{"formula": "cubic Ba2CrO6Ta", "sg": "Fm-3m", "case": "calculated at 300 K", "xc": "r²SCAN+U", "phononic part of the thermal conductivity [W/(m K)]": 11, "κ_lat without phonon-isotope scattering [W/(m K)]": 11, "lattice thermal conductivity of a polycrystal with 100 nm grains [W/(m K)]": 6.6, "lattice thermal diffusivity [mm²/s]": 4.4, "constant-volume volumetric heat capacity ρc_v [MJ/(m³ K)]": 2.54, "heat-capacity-weighted anharmonic linewidth (% of frequency)": 1.1}
{"formula": "Ba3YB9O18", "sg": "P63/m", "case": "electrons", "xc": "HSE06 with spin–orbit coupling", "Seebeck coefficient (1e+18 cm⁻³ doping, 600 K) [μV/K]": -496, "Seebeck coefficient (1e+19 cm⁻³ doping, 600 K) [μV/K]": -300, "Seebeck coefficient (1e+20 cm⁻³ doping, 600 K) [μV/K]": -120}
{"formula": "Pt6Ge2S", "sg": "P-62m", "xc": "WC", "remark": "doubtful: it includes the strain energy of another functional's geometry", "E_form [eV atom⁻¹]": -0.17}
{"formula": "cubic Cl3CsSn", "sg": "I23", "xc": "r²SCAN+rVV10", "mass density [g cm⁻³]": 3.49, "energy above the convex hull of competing phases [meV/atom]": 24, "cohesive energy per atom [eV atom⁻¹]": 3.34, "measured": "Cl3CsSn (monoclinic, P21/c): density = 3.45 g/cm³ (single crystal, directly measured density)"}
{"formula": "YPd8Ga4", "sg": "I4/mmm", "xc": "DFT (r2SCAN)", "reflectance at 450 nm [%]": 55, "reflectance at 550 nm [%]": 55, "reflectance at 633 nm [%]": 58, "reflectance at 650 nm [%]": 58}
{"formula": "Hf2ON2", "sg": "P1", "case": "interstitial Hf", "xc": "hybrid DFT (HSE06)", "(+/0) CTL above the VBM [eV]": 2.95, "(+/0) CTL below the CBM [eV]": 0.22}
{"formula": "hexagonal AlPt3", "sg": "P-6m2", "xc": "DFT-LDA", "remark": "doubtful", "mean magnitude of the group velocity on the Fermi surface [10⁵ m/s]": 6.523}
{"formula": "hexagonal BaO5Ru2", "sg": "P-6m2", "xc": "DFT (r2SCAN)", "mass density [g cm⁻³]": 6.84, "energy above the convex hull of competing phases [meV/atom]": 34, "cohesive energy per atom [eV atom⁻¹]": 5.30, "DOS at E_F [per eV per atom]": 0.20}
{"formula": "CuZn2GaS4", "sg": "I-42m", "case": "at 300 K", "xc": "DFT (r2SCAN)", "phonon frequency below which 50% of the heat is carried [1/cm]": 43, "phonon frequency below which 90% of the heat is carried [1/cm]": 78}
{"formula": "KNO3 phase IV", "sg": "Pnma", "case": "free holes", "xc": "HSE06 with spin–orbit coupling", "remark": "The holes are so heavy that they may hop rather than move in bands, which the calculation assumes", "Seebeck coefficient (1e+18 cm⁻³ doping, 300 K) [μV/K]": 795, "Seebeck coefficient (1e+19 cm⁻³ doping, 300 K) [μV/K]": 597, "Seebeck coefficient (1e+20 cm⁻³ doping, 300 K) [μV/K]": 399, "Seebeck coefficient (1e+21 cm⁻³ doping, 300 K) [μV/K]": 204}
{"formula": "orthorhombic Mg3Nb2O8", "sg": "Cmce", "case": "free holes", "xc": "r²SCAN with spin–orbit coupling", "remark": "The holes are so heavy that they may hop rather than move in bands, which the calculation assumes", "Seebeck coefficient (1e+18 cm⁻³ doping, 300 K) [μV/K]": 733, "Seebeck coefficient (1e+19 cm⁻³ doping, 300 K) [μV/K]": 534, "Seebeck coefficient (1e+20 cm⁻³ doping, 300 K) [μV/K]": 337, "Seebeck coefficient (1e+21 cm⁻³ doping, 300 K) [μV/K]": 150}
{"formula": "orthorhombic CaPd2Sn4Sr", "sg": "Amm2", "xc": "DFT (r2SCAN)", "remark": "metallic, and in good metals electrons carry most of the heat", "ratio of bulk to shear moduli (K/G)": 2.39, "P-wave velocity V_P [km s⁻¹]": 3.63, "shear wave velocity [km s⁻¹]": 1.88, "average speed of sound [km s⁻¹]": 2.10, "Debye temperature θ_D [K]": 216, "minimum lattice contribution to the thermal conductivity [W/(m K)]": 0.49}
{"formula": "monoclinic Au2Br6Ru", "sg": "C2/c", "xc": "r²SCAN+rVV10", "d_NN(Ru–Br) [angstrom]": 2.41, "d_NN(Au–Br) [angstrom]": 2.44}
{"formula": "rhombohedral As2Y3", "sg": "R-3m", "xc": "HSE12s", "softest optical mode frequency at q = 0 (negative if unstable) [1/cm]": 76.91}
{"formula": "rhombohedral Ba3O9Ru2", "sg": "R-3c", "case": "calculated at 600 K", "xc": "DFT (r2SCAN)", "median heat-carrier MFP [nm]": 9.3, "median v_g (heat carriers) [km s⁻¹]": 2.2, "median lifetime of heat-carrying phonons [ps]": 3.6}
{"formula": "Zn3(BO3)2", "sg": "P-1", "xc": "DFT (r2SCAN)", "rigidity modulus [GPa]": 32.5, "E-modulus [GPa]": 86.4, "Poisson's coefficient ν": 0.33, "mass density [g cm⁻³]": 4.19, "bulk modulus B [GPa]": 65.3, "elastic anisotropy (universal index)": 2.8}
{"formula": "monoclinic Ba2Bi2O5", "sg": "P2_1/c", "case": "point defect Bi(i), at the chemical potential limit most favorable to the defect", "xc": "r²SCAN with HSE06 band edges", "remark": "further charges may be stable", "E_form at the VBM (q = +1) [eV]": 2.33, "E_form at the VBM (q = -1) [eV]": 7.46}
{"formula": "trigonal BaNbO6Pa", "sg": "P-31c", "xc": "DFT (r2SCAN)", "niobium electric field gradient (V_zz) [×10²¹ V/m²]": 0.84, "asymmetry parameter η of the Nb EFG tensor": 0.00, "unsigned quadrupole coupling constant (QCC) of Nb [MHz]": 6.53, "highest Nb NQR frequency [MHz]": 1.09, "oxygen electric field gradient (V_zz) [×10²¹ V/m²]": -1.02, "asymmetry parameter η of the O EFG tensor": 0.80}
{"formula": "SrPtF6", "sg": "P-31c", "xc": "DFT (r2SCAN)", "Bader volume averaged over Sr sites [Å³]": 17.9, "Bader volume averaged over Pt sites [Å³]": 12.2, "Bader volume averaged over F sites [Å³]": 15.7}
{"formula": "tetragonal Cs2F5Y", "sg": "P4/mmm", "xc": "DFT (r2SCAN)", "electron density-of-states effective mass [mₑ]": 0.57, "conduction-band effective DOS at room temperature [per cm³]": 1.1e+19, "energy distance from the lowest conduction band to the next [eV]": 1.20, "valence-band hole effective mass [mₑ]": 29, "m_dh* [mₑ]": 28, "valence-band effective DOS at room temperature [per cm³]": 3.7e+21}
{"formula": "hexagonal N2SeZr2", "sg": "P6_3/mmc", "case": "calculated at 600 K", "xc": "DFT (r2SCAN)", "lattice thermal conductivity (κ_l) along [100] [W/(m K)]": 10, "lattice thermal conductivity along the b axis [W/(m K)]": 10, "κ_L along c [W/(m K)]": 6.0}
{"formula": "Y2TiPt4Ga3", "sg": "P-4m2", "xc": "DFT (r2SCAN)", "E_form [eV atom⁻¹]": -1.05}
{"formula": "orthorhombic PtZn2", "sg": "Immm", "xc": "DFT (r2SCAN)", "zinc electric field gradient (V_zz) [×10²¹ V/m²]": 2.60, "asymmetry parameter η of the Zn EFG tensor": 0.32, "unsigned quadrupole coupling constant (QCC) of Zn [MHz]": 7.66, "highest Zn NQR frequency [MHz]": 2.25}
{"formula": "cubic Rh2VZn", "sg": "Fm-3m", "xc": "DFT (r2SCAN)", "CIELAB lightness": 79, "CIELAB a*": 1, "b*": -6, "CIELAB chroma C*": 6}
{"formula": "monoclinic CsI3Ti", "sg": "C2/c", "xc": "r²SCAN+U+rVV10", "remark": "without LO-TO splitting", "highest optical phonon frequency at Γ [1/cm]": 206}
{"formula": "rhombohedral Rb4S8SbY3", "sg": "R-3m", "xc": "r²SCAN+rVV10", "distance to the convex hull [meV/atom]": 17, "cohesive energy per atom [eV atom⁻¹]": 4.57, "mass density [g cm⁻³]": 3.79, "E_form (SOC) [eV atom⁻¹]": -1.835}
{"formula": "tetragonal Ni4Sb4TiZr2", "sg": "I-42m", "xc": "HSE06 with spin–orbit coupling", "S_undoped(600 K) with DOS scattering [μV/K]": -16, "S_undoped(900 K) with DOS scattering [μV/K]": -20}
{"formula": "monoclinic PS5Zr4", "sg": "C2/m", "xc": "DFT (r2SCAN)", "intraband plasma frequency [eV]": 3.20, "r.m.s. Fermi speed [×10⁵ m/s]": 4.56, "λ × ρ_0 [×10⁻¹⁶ Ω m²]": 23.9, "ω_p,min [eV]": 1.85, "maximum Drude plasma frequency [eV]": 3.82, "ρλ along the most favorable axis [×10⁻¹⁶ Ω m²]": 14.8}
{"formula": "TaNi2Ir", "sg": "P4/mmm", "xc": "DFT (r2SCAN)", "Ta 5d partial density of states at the Fermi level per eV per Ta atom": 0.23, "Ni 3d partial density of states at the Fermi level per eV per Ni atom": 0.16, "Ir 5d partial density of states at the Fermi level per eV per Ir atom": 0.10}
{"formula": "monoclinic CaCl4Sn", "sg": "C2/m", "xc": "rev-vdW-DF2", "volume per atom [Å^3/atom]": 28.6}
{"formula": "monoclinic Cu2Se3Ti", "sg": "P2_1/m", "xc": "r²SCAN+rVV10", "effective mass of electrons along the crystallographic b axis [mₑ]": 0.32, "effective mass m_n* for electrons 3° away from the c axis [mₑ]": 2.1, "electron effective mass at 3° from the normal to the bc plane [mₑ]": 5.3}
{"formula": "monoclinic LiN4ReSr2", "sg": "P2_1/m", "xc": "DFT (r2SCAN)", "rigidity modulus [GPa]": 45.0, "E-modulus [GPa]": 114, "Poisson's coefficient ν": 0.27, "mass density [g cm⁻³]": 5.92, "bulk modulus B [GPa]": 81.8, "elastic anisotropy (universal index)": 0.51}